Computed values

When MoO3 [#63] is calculated with DFT (LDA), the unit cell volume (Z = 4) is 190.8 Å³.
We ran DFT (r2SCAN) on Cd3MgS3Se [#160] and found that its unit-cell volume (hexagonal axes) is 612.7 Å³, its number of formula units Z is 3 and its volume per atom is 25.53 Å³.
When wurtzite AlSb is calculated with DFT (r2SCAN), the cell volume is 118.2 Å³ and the number of atoms in the cell is 4.
When YNb2Ru5B2 [#65] is calculated with DFT (r2SCAN), the unit-cell volume is 555.2 Å³ and the number of formula units Z is 4.
When 2H-WSe2 [#194] is calculated with PET-OMat-S+D3(BJ) (machine-learned potential), the unit-cell volume is 120.0 Å³, the number of atoms in the cell is 6 and the volume per atom is 20.00 Å³.
We ran DFT (PBEsol) on CoRhZnB [#4] and found that its volume of the conventional unit cell (Z = 2) is 86.42 Å³.
When InGaS2 [C2/m] is calculated with r²SCAN+D3(BJ), the unit-cell volume is 382.2 Å³, the number of formula units Z is 4 and the volume per atom is 23.89 Å³.
We ran DFT (PBEsol) on CaPbHf2O6 [#123] and found that its unit-cell volume (10 atoms) is 136.2 Å³.
We ran DFT (r2SCAN) on Ge3C2Si [P63/mmc] and found that its unit-cell volume is 154.8 Å³ and its number of formula units Z is 2.
When NdCuOTe [#129] is calculated with r²SCAN+rVV10, the unit cell volume (Z = 2) is 156.2 Å³ and the volume per atom is 19.52 Å³.
When cubic double perovskite Sr2CaWO6 is calculated with PET-OMat-S (machine-learned potential), the unit-cell volume (Z = 4) is 586.5 Å³.
When PdSe4S2I2 [#2] is calculated with optB86b-vdW, the cell volume (Z = 1) is 248.5 Å³.